| Formula | Symmetry | Method | Remark | Result |
|---|---|---|---|---|
| CsInF2 | C2/c | r2SCAN meta-GGA | - | unit-cell volume 393.0 Å³; number of formula units Z 4 |
| Cr2MnAs2 | Imm2 | r2SCAN+rVV10 | - | unit-cell volume (Z = 2) 169.3 Å³; volume per atom 16.93 Å³ |
| YbRu2Ge2 | I4/mmm | MACE-MPA-0 (machine-learned potential) | - | unit-cell volume 183.3 Å³; number of atoms in the cell 10 |
| Re2Cr | P-3m1 | DFT-LDA | - | unit-cell volume (Z = 1) 40.57 Å³; volume per atom 13.52 Å³ |
| TaRuO4 | P2_1/c | DFT (PBEsol) | doubtful | unit-cell volume 120.6 Å³; number of formula units Z 2 |
| distorted-rutile niobium(IV) oxide | I4_1/a | r2SCAN meta-GGA | - | unit-cell volume 1129 Å³; number of formula units Z 32 |
| silver tetraiodomercurate(II) | P2_1/m | r2SCAN meta-GGA | - | unit-cell volume (Z = 2) 532.0 Å³ |
| Pd2B | Pnnm | HSEsol | - | unit-cell volume 73.43 Å³; number of atoms in the cell 6; volume per atom 12.24 Å³ |
| tripotassium vanadate | P2_13 | r2SCAN meta-GGA | - | unit-cell volume 564.8 Å³; number of formula units Z 4; volume per atom 17.65 Å³ |
| ZrV4N5 | R-3m | DFT (PBE) | - | unit-cell volume (hexagonal axes, Z = 3) 282.0 Å³ |
| La2ZrRh4Sb3 | P-4m2 | r2SCAN meta-GGA | - | unit-cell volume 217.0 Å³; number of formula units Z 1 |
| Ag2ZnAl | P2/m | r2SCAN meta-GGA | - | unit-cell volume (4 atoms) 63.96 Å³ |
| W4Co | I4/m | EAM (force field) | - | unit-cell volume 153.5 Å³; number of formula units Z 2; volume per atom 15.35 Å³ |
| TiWP | P-62m | r2SCAN meta-GGA | - | unit-cell volume (Z = 3) 128.5 Å³; volume per atom 14.28 Å³ |
| germanium monoarsenide | Pnnm | HSE06 hybrid DFT | - | unit-cell volume (40 atoms) 1201 Å³; volume per atom 30.02 Å³ |
| cerium tantalum nitride | P4mm | r2SCAN meta-GGA | - | unit-cell volume (5 atoms) 70.75 Å³ |
| Nb2Pt | P4/nmm | DFT (PBEsol) | - | unit-cell volume (Z = 2) 100.9 Å³ |
| KTlZrS3 | P21/m | r2SCAN+rVV10 | - | unit-cell volume 300.5 Å³; number of atoms in the cell 12 |
| WRu | P4/mmm | WC | - | unit-cell volume (Z = 1) 29.26 Å³ |
| KNa2Hg3SbP | R3m | DFT (PBEsol) | - | unit-cell volume (hexagonal axes, 24 atoms) 696.9 Å³ |
| wurtzite magnesium selenide | P6_3mc | BLYP+D3 | - | unit-cell volume 104.6 Å³; number of atoms in the cell 4 |
| Ti2MoVSi4 | Pmm2 | PET-OMat-S (machine-learned potential) | - | unit-cell volume (Z = 1) 116.2 Å³; volume per atom 14.53 Å³ |
| WMo4S5Se5 | Cm | r2SCAN+D3(BJ) | - | unit-cell volume 576.7 Å³; number of atoms in the cell 30 |
| Cu2HgSiSe2S2 | C2 | r2SCAN+rVV10 | - | unit-cell volume (16 atoms) 328.0 Å³ |
| AlGa3Se4F4 | P3m1 | rVV10 | - | unit-cell volume 263.2 Å³; number of atoms in the cell 12 |
| Ta3Nb5Au2 | Amm2 | HSE06 hybrid DFT | - | unit-cell volume 354.4 Å³; number of atoms in the cell 20 |
| CaRuFeP2 | I-4m2 | DFT (PBEsol) | - | unit-cell volume (Z = 2) 148.1 Å³; volume per atom 14.81 Å³ |
| lithium-intercalated graphite (LiC6) | - | r2SCAN meta-GGA | - | unit-cell volume (Z = 1) 59.08 Å³ |
| CsO3Cl | R3m | WC | - | unit-cell volume (hexagonal axes, Z = 3) 281.3 Å³ |
| BeCdSSe | Pmm2 | r2SCAN meta-GGA | - | unit-cell volume 83.62 Å³; number of formula units Z 1; volume per atom 20.90 Å³ |
| BeMgO2 | P3m1 | SevenNet-0 (machine-learned potential) | - | unit-cell volume 115.2 Å³; number of formula units Z 3; volume per atom 9.597 Å³ |
| KAgO2 | Pmmm | HSE06 hybrid DFT | - | unit-cell volume 64.33 Å³; number of atoms in the cell 4; volume per atom 16.08 Å³ |